First-principles data

r²SCAN gives La₃Y₁₃O₂₄ (C2) (for T = 300 K) a cutoff frequency for 50% of the phonon heat transport in 100 nm grains of 67 1/cm and a cutoff frequency for 90% of the phonon heat transport in 100 nm grains of 161 1/cm.
r2SCAN+U predicts that gamma-CoV2O6 (P-1) (at 300 K) has a cutoff frequency for 50% of the phonon heat transport in 100 nm grains of 81 1/cm and a cutoff frequency for 90% of the phonon heat transport in 100 nm grains of 255 1/cm.
r²SCAN predicts that half-Heusler NbFeSb (for T = 300 K) has a cutoff frequency for 50% of the phonon heat transport in 100 nm grains of 126 1/cm and a cutoff frequency for 90% of the phonon heat transport in 100 nm grains of 213 1/cm.
r²SCAN gives AgMg2InS4 (Cm) (at 300 K) a cutoff frequency for 50% of the phonon heat transport in 100 nm grains of 89 1/cm and a cutoff frequency for 90% of the phonon heat transport in 100 nm grains of 216 1/cm.
r²SCAN gives AgSc₅S₈ (F-43m) (for T = 600 K) a cutoff frequency for 50% of the phonon heat transport in 100 nm grains of 48 1/cm and a cutoff frequency for 90% of the phonon heat transport in 100 nm grains of 181 1/cm.
r2SCAN+rVV10 gives Cs2Li2ThTe4 (C2/m) (at 300 K) a cutoff frequency for 50% of the phonon heat transport in 100 nm grains of 36 1/cm and a cutoff frequency for 90% of the phonon heat transport in 100 nm grains of 84 1/cm.
r²SCAN gives Cu₃PSe₄ (I-42m) (for T = 300 K) a cutoff frequency for 50% of the phonon heat transport in 100 nm grains of 41 1/cm and a cutoff frequency for 90% of the phonon heat transport in 100 nm grains of 92 1/cm.
r²SCAN gives Ca₂BN₂Cl (Pnma) (for T = 600 K) a cutoff frequency for 50% of the phonon heat transport in 100 nm grains of 86 1/cm and a cutoff frequency for 90% of the phonon heat transport in 100 nm grains of 219 1/cm.
r2SCAN+rVV10 predicts that TlDyS2 (R-3m) (at 300 K) has a cutoff frequency for 50% of the phonon heat transport in 100 nm grains of 82 1/cm and a cutoff frequency for 90% of the phonon heat transport in 100 nm grains of 189 1/cm.
r2SCAN+rVV10 predicts that BaSrCa2Te4 (P2/m) (at 300 K) has a cutoff frequency for 50% of the phonon heat transport in 100 nm grains of 54 1/cm and a cutoff frequency for 90% of the phonon heat transport in 100 nm grains of 96 1/cm.
r²SCAN predicts that chalcopyrite MgSnP₂ (for T = 600 K) has a cutoff frequency for 50% of the phonon heat transport in 100 nm grains of 61 1/cm and a cutoff frequency for 90% of the phonon heat transport in 100 nm grains of 155 1/cm.
r²SCAN predicts that Sr2LuNbO6 (P21/c) (at 300 K) has a cutoff frequency for 50% of the phonon heat transport in 100 nm grains of 73 1/cm and a cutoff frequency for 90% of the phonon heat transport in 100 nm grains of 226 1/cm.
r²SCAN predicts that zircon-type LuPO4 (I41/amd) (at 300 K) has a cutoff frequency for 50% of the phonon heat transport in 100 nm grains of 86 1/cm and a cutoff frequency for 90% of the phonon heat transport in 100 nm grains of 208 1/cm.
r2SCAN+rVV10 gives KCdSb (P4/nmm) (for T = 300 K) a cutoff frequency for 50% of the phonon heat transport in 100 nm grains of 44 1/cm and a cutoff frequency for 90% of the phonon heat transport in 100 nm grains of 115 1/cm.
r²SCAN gives CaTi₄(AsO₄)₆ (R-3) (for T = 300 K) a cutoff frequency for 50% of the phonon heat transport in 100 nm grains of 76 1/cm and a cutoff frequency for 90% of the phonon heat transport in 100 nm grains of 286 1/cm.
r²SCAN gives Tb₂OSeF₂ (P6₃/m) (for T = 600 K) a cutoff frequency for 50% of the phonon heat transport in 100 nm grains of 61 1/cm and a cutoff frequency for 90% of the phonon heat transport in 100 nm grains of 148 1/cm.
r2SCAN+U gives MnSiO₃ (Pbcn) (for T = 300 K) a cutoff frequency for 50% of the phonon heat transport in 100 nm grains of 131 1/cm and a cutoff frequency for 90% of the phonon heat transport in 100 nm grains of 500 1/cm.
r²SCAN gives Ra2ScO3F (I4mm) (at 600 K) a cutoff frequency for 50% of the phonon heat transport in 100 nm grains of 54 1/cm and a cutoff frequency for 90% of the phonon heat transport in 100 nm grains of 334 1/cm.
r²SCAN predicts that NaInGe₂O₆ pyroxene (for T = 600 K) has a cutoff frequency for 50% of the phonon heat transport in 100 nm grains of 62 1/cm and a cutoff frequency for 90% of the phonon heat transport in 100 nm grains of 263 1/cm.
r²SCAN gives Mg₂ZnBN₃ (P6₃/mmc) (for T = 300 K) a cutoff frequency for 50% of the phonon heat transport in 100 nm grains of 172 1/cm and a cutoff frequency for 90% of the phonon heat transport in 100 nm grains of 289 1/cm.
r2SCAN+U gives epsilon-Fe₂O₃ (for T = 600 K) a cutoff frequency for 50% of the phonon heat transport in 100 nm grains of 68 1/cm and a cutoff frequency for 90% of the phonon heat transport in 100 nm grains of 236 1/cm.
r2SCAN+rVV10 predicts that MgCr₂Te₄ (Fd-3m) (for T = 600 K) has a cutoff frequency for 50% of the phonon heat transport in 100 nm grains of 44 1/cm and a cutoff frequency for 90% of the phonon heat transport in 100 nm grains of 87 1/cm.
r²SCAN gives BaSi6ON8 (Imm2) (at 600 K) a cutoff frequency for 50% of the phonon heat transport in 100 nm grains of 241 1/cm and a cutoff frequency for 90% of the phonon heat transport in 100 nm grains of 559 1/cm.
r²SCAN predicts that TiSi2O6 (C2/c) (at 300 K) has a cutoff frequency for 50% of the phonon heat transport in 100 nm grains of 125 1/cm and a cutoff frequency for 90% of the phonon heat transport in 100 nm grains of 347 1/cm.
r²SCAN gives TbBi₂O₄Br (P4/mmm) (for T = 600 K) a cutoff frequency for 50% of the phonon heat transport in 100 nm grains of 62 1/cm and a cutoff frequency for 90% of the phonon heat transport in 100 nm grains of 328 1/cm.
r2SCAN+U predicts that angelellite (Fe₄O₃(AsO₄)₂) (P-1) (for T = 300 K) has a cutoff frequency for 50% of the phonon heat transport in 100 nm grains of 85 1/cm and a cutoff frequency for 90% of the phonon heat transport in 100 nm grains of 227 1/cm.
r²SCAN predicts that Ba₃Hf₂ZrO₉ (P-3m1) (for T = 600 K) has a cutoff frequency for 50% of the phonon heat transport in 100 nm grains of 117 1/cm and a cutoff frequency for 90% of the phonon heat transport in 100 nm grains of 316 1/cm.
r²SCAN gives Zr3Si (P42/n) (at 600 K) a cutoff frequency for 50% of the phonon heat transport in 100 nm grains of 67 1/cm and a cutoff frequency for 90% of the phonon heat transport in 100 nm grains of 115 1/cm.
r²SCAN gives Ba₂HoTaO₆ (I4/m) (for T = 300 K) a cutoff frequency for 50% of the phonon heat transport in 100 nm grains of 119 1/cm and a cutoff frequency for 90% of the phonon heat transport in 100 nm grains of 337 1/cm.
r2SCAN+rVV10 predicts that MgGaAlTe₄ (I-4) (for T = 600 K) has a cutoff frequency for 50% of the phonon heat transport in 100 nm grains of 37 1/cm and a cutoff frequency for 90% of the phonon heat transport in 100 nm grains of 75 1/cm.
r²SCAN predicts that RbLu(SO₄)₂ (P2/c) (for T = 300 K) has a cutoff frequency for 50% of the phonon heat transport in 100 nm grains of 50 1/cm.
r2SCAN+rVV10 predicts that KPrTe₂ (R-3m) (for T = 300 K) has a cutoff frequency for 50% of the phonon heat transport in 100 nm grains of 53 1/cm and a cutoff frequency for 90% of the phonon heat transport in 100 nm grains of 107 1/cm.